PET-MAD-S 1.6 (machine-learned potential) predicts that Cs2HfCl6 (space group Fm-3m) has a volume of the conventional unit cell (36 atoms) of 1145 Å³.

r2SCAN+rVV10 gives Sc2TaAs2N (space group #194) a unit cell volume of 192.5 Å³, a number of atoms in the cell of 12 and a volume per atom of 16.04 Å³.

r2SCAN predicts that Ca2OPo (space group #129) has a cell volume V of 192.0 Å³ and a number of atoms in the cell of 8.

r2SCAN predicts that SrCaNi2O4 (space group #139) has a unit cell volume (16 atoms) of 194.7 Å³.